First-principles data

Calculations on Na3Ag3Sb2 [R-3m] (gap: HSE06, wavelength: 589, thickness: 500) with an independent-particle absorption spectrum (PBE, shifted to HSE06's gap) yield a calculated blueshift of the optical absorption onset from the electronic band gap of 0.30 eV, a variation of the optical absorption onset with polarisation of 0.11 eV, an optical absorption coefficient α at 589 nm of 57.55 per μm and a theoretical maximum solar cell efficiency for a film 500 nm thick of 19.4 %.

With r2SCAN+rVV10, we obtain for MgIn2Se4 [P-1] a magnetization M of 0.00 Bohr magnetons per atom.

Calculations on CoGa5Tb [P4/mmm] with PBE (remark: 4f moments left out) yield a magnetization M of 0.00 Bohr magnetons per atom.

With AM05, we obtain for fluorite-type Al2Pt a frequency of the lowest Γ-point optical mode (negative values denote imaginary frequencies) of 242.1 1/cm.